Computed values

With HSE12s, we obtain for antiperovskite SnCa3O (Pm-3m) a cell volume (5 atoms) of 112.7 Å³ and a volume per atom of 22.54 Å³.
Calculations on NaLiNiPO4F (P21/c) with r2SCAN+U yield a unit cell volume of 379.8 Å³, a number of formula units Z of 4 and a volume per atom of 10.55 Å³.
With r²SCAN, we obtain for PtMoNb2 (P4/mmm) a conventional cell volume of 66.85 Å³ and a number of formula units Z of 1.
With SCAN, we obtain for HfTaCN (Pmma) a cell volume of 90.13 Å³ and a number of formula units Z of 2.